Calculated properties

BaCdPH [R-3m] by r²SCAN → Bader partial charge averaged over Ba sites 1.40 e, Bader partial charge averaged over Cd sites 0.49 e, Bader partial charge averaged over P sites -1.30 e, Bader partial charge averaged over H sites -0.58 e
rhombohedral ordered CdS₀.₂₅Se₀.₇₅ [R3m, no. 160] by MACE-MPA-0 (machine-learned potential) → minimum optical phonon frequency ω_min at the Γ point (imaginary modes negative) 26.65 1/cm
hexagonal Zr₂N₂Se [P6₃/mmc, no. 194], interstitial nitrogen by HSE → (0/+1) level relative to the valence band maximum 0.24 eV, (0/+1) level's depth below the conduction band minimum 0.91 eV, (−1/0) level relative to the valence band maximum 0.61 eV, (−1/0) level's depth below the conduction band minimum 0.54 eV, (−3/−1) level relative to the valence band maximum 1.07 eV, (−3/−1) level's depth below the conduction band minimum 0.08 eV
tetragonal LaGaO [P4/nmm, no. 129] by MACE-MPA-0 (machine-learned potential) → minimum optical phonon frequency ω_min at the Γ point (imaginary modes negative) 28.80 1/cm
orthorhombic CoNi₅Pt₆ [Cmmm, no. 65] by r²SCAN → density of states at the Fermi energy 0.89 per eV per atom
B2 W₀.₅Mo₀.₅ [Pm3̄m, no. 221] by r²SCAN → unscreened plasma frequency 7.4 eV, rms Fermi velocity √⟨v_F²⟩ 0.81 ×10⁶ m/s, density of states at the Fermi level for both spins 0.51 per eV per atom, λep 0.34, electron-phonon coupling parameter for transport 0.31, energy below which phonons contribute 50% of the transport coupling constant λtr 23 meV
F-43m SiGe(110) on F-43m AlAs(110) by HSE (remark: not checked against measurements) → valence band offset Ev(SiGe) − Ev(AlAs) 0.88 eV, conduction band offset Ec(SiGe) − Ec(AlAs) -0.07 eV
triclinic AuAsTe [P1̄, no. 2] by r²SCAN+rVV10 → average Bader volume of Au 22.5 Å3, average Bader volume of As 22.8 Å3, average Bader volume of Te 31.2 Å3